DFT results

Ac2 Br1 Rh1 (space group R-3m) was studied in r2SCAN+rVV10, where its D(EF) equals 0.20 per eV per atom.

Ba3 O6 Te1 (space group R-3) was studied in r2SCAN, where its phonon cutoff frequency equals 667 cm^-1, its mean phonon frequency equals 284 cm^-1, its Debye temperature θD from the average phonon frequency equals 546 K, its maximum phonon gap width Δω_max equals 61 cm^-1, its zero-point vibrational energy equals 52.9 meV atom⁻¹ and its cv at 298 K equals 0.324 J g⁻¹ K⁻¹.

Within r2SCAN+U shifted to the HSE06 gap, Ca3 Co1 O6 Sc1 (space group R-3c) is found to have a long-wavelength refractive index of 2.01, a high-frequency relative permittivity of 4.03, a refractive index at 589 nm of 2.05, a long-wavelength birefringence of 0.113, a birefringence at 589 nm of 0.125 and a V-number of 32.

Within r2SCAN, As2 P1 Sb1 Ti4 (space group P-3m1) is found to have a Ti 3d electron count per atom (filled states) of 2.9, a centre of gravity of the occupied Ti 3d states with respect to the Fermi energy of -2.35 eV, a Sb 5s electron count per atom (filled states) of 1.6, a centre of gravity of the occupied Sb 5s states with respect to the Fermi energy of -10.16 eV, a Sb 5p electron count per atom (filled states) of 3.8 and a centre of gravity of the occupied Sb 5p states with respect to the Fermi energy of -3.45 eV.

Within r2SCAN+rVV10, Cs2Na2ThSe4 (space group C2/m) is found to have a mean Cs Bader volume of 40.1 Å^3, a mean Na Bader volume of 9.5 Å^3, a mean Th Bader volume of 22.9 Å^3 and a mean Se Bader volume of 42.7 Å^3.

Pbca ZnSb(001) on R-3m Sb2Te3(0001) was studied in r2SCAN+rVV10, where its ideal work of separation equals 0.23 J/m2 and its minimum interfacial distance equals 2.80 Å.

Within r2SCAN+U, a (010)-oriented Er1 Mn2 O5 surface (space group Pbam) (Mn termination above O, from the bulk band edges) (remark: 4f levels left out) is found to have an E_vac − E_VBM of 5.57 eV.

Within phonons alone in r2SCAN, at 300 K, Ba1 Cu2 Ga1 (space group R-3m) is found to have an electron MFP at 300 K (r²SCAN, incl. SOC correction if any) of 6.4 nm and a resistivity due to electron-phonon scattering at 300 K of 22.14 μΩ-cm.